According to r2SCAN+U, the (101) surface of K2MnF4 in I4/mmm (ending in half a plane of F over K) has a site-projected magnetic moment of the outermost Mn atoms of 4.13 Bohr magnetons.

According to r²SCAN, Cs6Hg2Cl in P21/c has a total magnetic moment per atom of 0.00 Bohr magnetons per atom.

According to r2SCAN+rVV10, amorphous Zn42Ga30Sn14W14 oxide (remark: a learned potential made the glass) has a site-averaged Ga Born charge of 3.05 e, a site-averaged O Born charge of -2.00 e, a site-averaged Sn Born charge of 3.98 e, a site-averaged W Born charge of 5.33 e and a site-averaged Zn Born charge of 2.22 e.

According to r²SCAN, MgHfZn₂ intermetallic in Cmcm, No. 63 has a total magnetic moment per atom of 0.00 Bohr magnetons per atom.